When Li4Sr3Ge2Sb2 (Immm) is calculated with DFT-PBE, the volume of the unit cell is 544.7 Å³, the number of formula units Z is 2 and the volume per atom is 24.76 Å³.